{"compound": "K2Ca2BiAs", "space_group": "P4mm", "method": "MACE-MPA-0+D3(BJ) (machine-learned potential)", "lowest zone-centre optic mode frequency (negative when imaginary) [1/cm]": 66.43}
{"compound": "InGaB2N4", "space_group": "Amm2", "system": "+3.6% uniaxial strain along [010], other dimensions held", "method": "r²SCAN+D3(BJ)-ATM", "lowest zone-centre optic mode frequency (negative when imaginary) [1/cm]": -259.7, "average ε∞": 6.003, "long-wavelength index of refraction (isotropic average)": 2.450}
{"compound": "PdCuGa2", "space_group": "P4/mmm", "method": "PBEsol", "lowest zone-centre optic mode frequency (negative when imaginary) [1/cm]": 76.14}
{"compound": "FrKI2", "space_group": "R-3m", "system": "(0001)-plane biaxial strain: -3%", "method": "r2SCAN", "lowest zone-centre optic mode frequency (negative when imaginary) [1/cm]": 45.86, "average ε∞": 2.789, "long-wavelength index of refraction (isotropic average)": 1.670, "signed birefringence (nε − nω)": 0.026}
{"compound": "In4N2PSb", "space_group": "P3m1", "system": "lattice fixed to that of In4N2PAs", "method": "r2SCAN", "lowest zone-centre optic mode frequency (negative when imaginary) [1/cm]": 16.45}
{"compound": "V3Se", "space_group": "Pm-3n", "method": "HSE06", "lowest zone-centre optic mode frequency (negative when imaginary) [1/cm]": 157.5}
{"compound": "KBiHf2O6", "space_group": "R3", "method": "MACE-MPA-0 (machine-learned potential)", "lowest zone-centre optic mode frequency (negative when imaginary) [1/cm]": 66.81}
{"compound": "Ca4Zr3O10", "space_group": "I4/mmm", "method": "HISS", "lowest zone-centre optic mode frequency (negative when imaginary) [1/cm]": -160.1}
{"compound": "CaCoMnGe2", "space_group": "I-4m2", "system": "(001)-plane biaxial strain: +0.5%", "method": "r2SCAN", "lowest zone-centre optic mode frequency (negative when imaginary) [1/cm]": -295.0}
{"compound": "HfSn3O8", "space_group": "Pm", "system": "lattice fixed to that of HfTi3O8", "method": "PBEsol", "lowest zone-centre optic mode frequency (negative when imaginary) [1/cm]": 50.16, "average ε∞": 3.418, "long-wavelength index of refraction (isotropic average)": 1.849}
{"compound": "chalcopyrite copper gallium sulfide", "system": "(001)-plane biaxial strain: -0.75%", "method": "r2SCAN", "lowest zone-centre optic mode frequency (negative when imaginary) [1/cm]": 84.37}
{"compound": "TaRhNi4", "space_group": "F-43m", "system": "(001)-plane biaxial strain: -0.75%", "method": "r2SCAN", "lowest zone-centre optic mode frequency (negative when imaginary) [1/cm]": 120.9}
{"compound": "ScCo2Pb", "space_group": "Fm-3m", "method": "PBEsol", "lowest zone-centre optic mode frequency (negative when imaginary) [1/cm]": 168.1}
{"compound": "C40 chromium disilicide", "system": "(0001)-plane biaxial strain: -3%", "method": "HSE06", "lowest zone-centre optic mode frequency (negative when imaginary) [1/cm]": 226.6}
{"compound": "ScIr2Ga4", "space_group": "R-3m", "method": "SevenNet-0 (machine-learned potential)", "lowest zone-centre optic mode frequency (negative when imaginary) [1/cm]": 53.61}
{"compound": "Ga3AlAsSb3", "space_group": "Cm", "system": "on the lattice of Ga3AlPSb3", "method": "PBEsol", "lowest zone-centre optic mode frequency (negative when imaginary) [1/cm]": 42.29}
{"compound": "L12 VNi3", "method": "PBEsol", "lowest zone-centre optic mode frequency (negative when imaginary) [1/cm]": 208.8}
{"compound": "Al2SbAs", "space_group": "P4/mmm", "system": "under uniaxial strain of +2.4% in the [110] direction, other dimensions fixed", "method": "PBEsol", "lowest zone-centre optic mode frequency (negative when imaginary) [1/cm]": -86.39}
{"compound": "TlMgGaI2Br4", "space_group": "C2", "method": "PET-OMAD-S+D3(BJ) (machine-learned potential)", "lowest zone-centre optic mode frequency (negative when imaginary) [1/cm]": 26.67}
{"compound": "ScPtLi2", "space_group": "P4/mmm", "system": "at 10 GPa", "method": "PBEsol", "lowest zone-centre optic mode frequency (negative when imaginary) [1/cm]": 114.0}
{"compound": "MoS2", "space_group": "P42/mnm", "method": "PBEsol", "lowest zone-centre optic mode frequency (negative when imaginary) [1/cm]": -60.87}
{"compound": "MnNiCu2", "space_group": "I4/mmm", "method": "PBEsol", "lowest zone-centre optic mode frequency (negative when imaginary) [1/cm]": 182.8}
{"compound": "Sr4Ga6O12Te", "space_group": "I-43m", "system": "lattice fixed to that of Sr4Al6O12Te", "method": "r2SCAN", "lowest zone-centre optic mode frequency (negative when imaginary) [1/cm]": -55.15}
{"compound": "Sc2O2S", "space_group": "P-3m1", "system": "-3% uniaxial strain along [0001]", "method": "PBEsol", "lowest zone-centre optic mode frequency (negative when imaginary) [1/cm]": 200.4, "average lattice thermal conductivity at 300 K [W/(m·K)]": 17.20, "lattice thermal conductivity κ⊥ (normal to c) at 300 K [W/(m·K)]": 18.44, "κL,c(300 K) [W/(m·K)]": 14.73, "Tr(κL)/3 at 300 K with zero isotopic mass variance [W/(m·K)]": 17.34}